Calculated properties

lanthanum rhodium oxide in #62; G0W0 with the Bethe-Salpeter equation (from r²SCAN); calculated optical bandgap at the G0W0/BSE level: 1.48 eV; lowest direct exciton energy (G0W0+BSE): 1.48 eV; calculated exciton binding energy E_b accounted for in the optical band gap: 0.16 eV; vs experiment: band gap = 1.6 eV
Sb₂O₈STe in #2; G0W0 with the Bethe-Salpeter equation (from r²SCAN) (remark: estimated for the indirect exciton, with the direct one at 4.92 eV); calculated optical bandgap at the G0W0/BSE level: 4.70 eV